Calculated properties

YBiO4 [I41/amd] was studied in r2SCANh, where its calculated band gap equals 2.28 eV.

Within HSE06+D3, a two-dimensional crystal of SrS2O6 [R3] (2-layer slab) is found to have a cleavage energy of 0.10 J/m².

Within DFT (r2SCAN), Sr3Zn2Si3 [Cmcm] is found to have an interband ε2 (3 eV) of 10 and an interband ε2 (5 eV) of 6.7.

Within r2SCAN+rVV10, MgSn3Te4 [R3m] is found to have a density of 5.60 g/cm³, an energy above competing phases of 34 meV/atom and a cohesive energy of 3.21 eV/atom.